DFT results

r2SCAN meta-GGA predicts that H substituting for O (next to 1 Fe and 1 Hf) in PbFe2HfO6 (Amm2) (16.7% H) (remark: not the ground state) has a computed ε(lowest unoccupied) − ε(highest occupied) of 0.445 eV.

r2SCAN meta-GGA predicts that the (001) surface of SrPt2Al2 (I4/mmm) (ending in half a plane of Sr over Pt) has a surface formation energy of 1.13 J/m².

r2SCAN meta-GGA predicts that Pd8AgGa2 (C2/m) has a mean atomic volume of 15.0 Å³ per atom.

HSE06 hybrid DFT gives Al substituting for Zn in Ti2Pt3Zn2 (R-3m) (1 in 8) a D(E) averaged from about 0.4 eV below to about 0.4 eV above EF of 0.394 states/eV per atom.

r2SCAN with HSE06 band edges gives Li on the Mg site in Ag2MgSiS4 (I-4, #82) a number of unpaired spins in charge state 0 of 1 and a number of unpaired spins in charge state -1 of 0.00.

r2SCAN+U predicts that RbFeF4 (Pbcm, #57) has an electron effective mass for density of states calculations of 38 m₀, a conduction-band effective DOS at 300 K of 5.8e+21 cm^-3, an energy distance to the next-lowest conduction band with the same spin orientation of 0.00 eV, an effective mass of a hole (m*h) of 11 m₀, a hole DOS mass mdh of 19 m₀ and a VB effective density of states at 300 K of 2.1e+21 cm^-3.

r2SCAN+U predicts that LiTlNpI6 (P-31c, #163) has an avg. Bader charge (Li) of 0.91 e, an avg. Bader charge (Tl) of 0.65 e, an avg. Bader charge (Np) of 1.95 e and an avg. Bader charge (I) of -0.59 e.

r2SCAN with HSE06 band edges gives C on the O site in Cd2B2O5 (P-1, #2) (atomic position 2i: 0.27, 0.7, 0.06) a transition level ε(2+/+) measured from the VBM of 1.15 eV, a transition level ε(2+/+) measured down from the CBM of 3.21 eV, a transition level ε(+/0) measured from the VBM of 1.83 eV, a transition level ε(+/0) measured down from the CBM of 2.53 eV, a transition level ε(0/−) measured from the VBM of 2.69 eV and a transition level ε(0/−) measured down from the CBM of 1.67 eV.

DFT (PBEsol) predicts that ScCd2BiO6 (R3) has a mean atomic volume of 12.9 Å³ per atom.

r2SCAN+rVV10 predicts that Ba3ZrS5 (I4/mcm) has a convex hull distance ΔE_hull of 63 meV/atom, a cohesive energy Ec of 5.35 eV atom⁻¹ and a crystallographic density Dx of 4.29 g/cm3.

r2SCAN+rVV10 predicts that PdF4(100)/SnO2(101) has a shortest distance across the interface of 1.90 Å.

r2SCAN meta-GGA gives YCuP2 (Fmm2, #42) a C_abs/V of a small sphere in water (400–700 nm) of 10 μm²/μm³ and a C_abs/V of a small sphere in water (700–1350 nm) of 5.2 μm²/μm³.

r2SCAN meta-GGA gives NbCoB (Pmmn) a modulus of rigidity (G) of 166 GPa and an E of 410 GPa.

r2SCAN meta-GGA predicts that BaGa2B2O7 (Cmcm, #63) has an average linear thermal expansion coefficient at 200 K of 5.6 ×10⁻⁶ K⁻¹, an average linear thermal expansion coefficient at 300 K of 6.8 ×10⁻⁶ K⁻¹, an average linear thermal expansion coefficient at 400 K of 7.4 ×10⁻⁶ K⁻¹, an average linear thermal expansion coefficient at 500 K of 7.8 ×10⁻⁶ K⁻¹, an average linear thermal expansion coefficient at 700 K of 8.3 ×10⁻⁶ K⁻¹ and an average linear thermal expansion coefficient at 1000 K of 8.6 ×10⁻⁶ K⁻¹.

rVV10 predicts that SnPbAs2 (R3m) has a D(E) averaged from about 0.2 eV below to about 0.2 eV above EF of 0.551 states/eV per atom and a mean Fermi speed of 6.752 10⁵ m/s.

r2SCAN meta-GGA gives ScCu2Zn (Fm-3m, #225) a stiffness coefficient c11 of 140 GPa, a stiffness coefficient c12 of 98.1 GPa and a stiffness coefficient c44 of 45.9 GPa.